Compound; Space group; Theory; Magnetic moment [μB/atom]
MoO₇SbY; P6₃mc; r2SCAN+rVV10; 0.00